- Y2CF2 [P-3m1, trigonal]: DFT-r2SCAN optical dielectric constant 6.11, phonon contribution to the static permittivity 19.1, n 2.47, linear birefringence 0.628, reflectance in the transparent region below the gap 0.180, electronic part of the polarisability (αel) 11.1 Å³ per formula unit
- beta-K2SO4-type Rb2CoCl4, (001) slab, top layer Rb, then 2 Cl: r2SCAN+U+rVV10 directionally averaged tensile surface stress 0.0 N/m
- La3Zn8Al3 [Immm, orthorhombic]: DFT-r2SCAN bulk modulus B0 73 GPa
- V2Sn [I4/mmm, tetragonal], -2% (100) biaxial strain: r2SCAN+SOC density of states N(E) averaged over approximately EF ± 0.2 eV 0.601 states/eV per atom, average Fermi velocity 3.456 10⁵ m/s, ΔE vs. the undeformed cell 9.440 meV/atom, mean in-plane stress (negative in compression) -5.002 GPa